First-principles data

Formula, Symmetry, Case, Theory, E_vac − E_CBM [eV]
(0001)-oriented trigonal LaFeN2 surface, P3_121, "terminated by a half-occupied layer of La, with N beneath, from the bulk band edges", r2SCAN, 2.12
monoclinic HfSnPtSe6, Cm, "free-standing 2D crystal, 2 layers", LDA, 5.05
(001)-oriented tetragonal Ga4GeSb2Te surface, I-42m, "terminated by a half-occupied layer of Ga, with GeTe beneath, from the bulk band edges", HSE06, 3.74
(111)-oriented monoclinic BaC2 surface, C2/c, "C-terminated, with Ba beneath, from the bulk band edges", HSE06, 2.23
FeVMoO7, P-1, "(010) surface, ending in O over FeO4, from the bulk band edges", r2SCAN+U, 5.12
(010)-oriented orthorhombic ZnGaNO surface, Pmc2_1, 5.6 Å film, PBEsol, 4.38
VCdI4, -, free-standing 2D crystal, r2SCAN, 4.06
Cu2HgSiSe3S, Cm, "(11-1) surface, ending in half a plane of Hg over S, from the bulk band edges", HSE06, 4.33
MgCdSe2, P-4m2, "(100) surface, ending in CdSe over MgSe, from the bulk band edges", r2SCAN+rVV10, 4.39
β-LaSc3(BO3)4, R32, "(11-23) surface, ending in O over 2 O and B, from the bulk band edges", HSE06, 0.92
(110)-oriented tetragonal ZnSnSb2 surface, I-42d, "Sb-terminated, with ZnSn beneath, from the bulk band edges", r2SCAN+rVV10, 4.40
(0001)-oriented hexagonal SrSnSi3O9 surface, P-6c2, "terminated by a half-occupied layer of SrSn, with 3 O beneath, from the bulk band edges", HSE06, 1.74